Simulation summary

La2Ni3InSi4 (P-4m2, tetragonal) by r2SCAN => average Bader charge of La 1.48 e, average Bader charge of Ni -0.62 e, average Bader charge of In 0.17 e, average Bader charge of Si -0.32 e
rock-salt titanium(III) nitride (Fm-3m, cubic) by r2SCAN => average Bader charge of Ti 1.84 e, average Bader charge of N -1.84 e
La4SnAs2Te (P2/m, monoclinic) by r2SCAN+rVV10 => average Bader charge of La 1.59 e, average Bader charge of Sn -1.59 e, average Bader charge of As -1.71 e, average Bader charge of Te -1.32 e
SrMgAu2Si2 (P-3m1, trigonal) by r2SCAN => average Bader charge of Sr 1.41 e, average Bader charge of Mg 1.65 e, average Bader charge of Au -1.46 e, average Bader charge of Si -0.08 e
SrCa2SiO (P4/mmm, tetragonal) by r2SCAN => average Bader charge of Sr 1.33 e, average Bader charge of Ca 1.37 e, average Bader charge of Si -2.52 e, average Bader charge of O -1.55 e
MgRu6Ga5 (Immm, orthorhombic) by r2SCAN => average Bader charge of Mg 1.61 e, average Bader charge of Ru -0.64 e, average Bader charge of Ga 0.45 e
GaUBr6 (C2/m, monoclinic) by r2SCAN+rVV10 => average Bader charge of Ga 0.76 e, average Bader charge of U 2.24 e, average Bader charge of Br -0.50 e
Rh2SnAs (Pmn21, orthorhombic) by r2SCAN => average Bader charge of Rh -0.37 e, average Bader charge of Sn 0.73 e, average Bader charge of As 0.02 e